Computed values

Compound; Space group; System; Method; Result
strontium yttrium copper selenide SrYCuSe3; Cmcm, no. 63; -; HSE06 + spin-orbit coupling; "undoped Seebeck coefficient (a, 900 K) -489 μV/K; undoped Seebeck coefficient (b, 900 K) -377 μV/K; undoped Seebeck coefficient (c, 900 K) 217 μV/K"
Ca4P6N12S; I-43m, no. 217; conduction electrons; HSE06 + spin-orbit coupling; "Seebeck coefficient at 900 K (doping 1e+18 per cm³) -579 μV/K; Seebeck coefficient at 900 K (doping 1e+19 per cm³) -382 μV/K; Seebeck coefficient at 900 K (doping 1e+20 per cm³) -201 μV/K; Seebeck coefficient at 900 K (doping 1e+21 per cm³) -72 μV/K"
Ca7Ta12SiO38; R3; (02-21) surface; r2SCAN; surface energy 0.84 J/m²
cerium tantalum iridium silicide Ce2TaIr4Si3; P-4m2, no. 115; -; r2SCAN; "field gradient Vzz (Ta) 11.4 ×10²¹ V/m²; field gradient's asymmetry (Ta) 0.00; quadrupole coupling size (Ta) 878 MHz; highest NQR line (Ta) 188 MHz"
calcium rhodium ruthenium oxide CaRhRuO6; P-31c, no. 163; -; r2SCAN; formation energy -1.48 eV per atom
AgMo3O4(PO4)3; P-1; -; r2SCAN+U; "elastic constant (C11) 232 GPa; elastic constant (C12) 22.0 GPa; elastic constant (C13) 36.3 GPa; elastic constant (C22) 70.0 GPa; elastic constant (C23) 45.6 GPa; elastic constant (C33) 125 GPa"
cesium barium thorium sulfide Cs2BaThS4; P2/m, no. 10; -; r2SCAN+rVV10; "elastic constant (C44) 21.3 GPa; elastic constant (C55) 16.6 GPa; elastic constant (C66) 23.2 GPa; elastic constant (C15) -4.0 GPa; elastic constant (C25) 7.7 GPa; elastic constant (C35) -0.6 GPa"
hafnium oxysulfide; P213, no. 198; carriers: holes; a thermal average over PBEsol's bands (fitted to HSE06's, with spin-orbit coupling); holes' conductivity mass on HSE06's bands 1.074 mₑ
thallium strontium aluminum fluoride TlSrAlF6; Imma, no. 74; -; r2SCAN; "field gradient Vzz (Tl) -9.25 ×10²¹ V/m²; field gradient's asymmetry (Tl) 0.31; field gradient Vzz (Sr) 7.94 ×10²¹ V/m²; field gradient's asymmetry (Sr) 0.54; quadrupole coupling size (Sr) 58.6 MHz; highest NQR line (Sr) 9.52 MHz"
NiPS; P213; (110) surface, ending in S over Ni2PS; r2SCAN; work function 5.22 eV
Pr4NS3Cl3; P63mc, no. 186; temperature: 300 K; r2SCAN; "lattice thermal conductivity (a) 0.50 W/(m K); lattice thermal conductivity (b) 0.50 W/(m K); lattice thermal conductivity (c) 0.90 W/(m K)"
C4H16Br3CeO4; P-1, no. 2; -; r2SCAN+rVV10; "elastic constant (C45) 3.4 GPa; elastic constant (C46) 1.5 GPa; elastic constant (C56) 1.4 GPa"